When the hexagonal PrMgPt(10-10) surface [P-62m] (Pr-terminated, with Pt beneath) is calculated with DFT-r2SCAN, the Pr surface-atom displacement along the outward normal, referenced to the slab center is -0.14 Å. We ran r2SCAN+rVV10 on rhombohedral MoTeS [R3m] and found that its maximum phonon frequency is 417 1/cm, its average phonon frequency is 219 1/cm, its ΘD from the first moment of the phonon DOS is 420 K, its largest gap in the phonon spectrum is 71 1/cm, its ZPE is 40.7 meV atom⁻¹ and its gravimetric heat capacity at constant volume (298 K) is 0.263 J/g·K.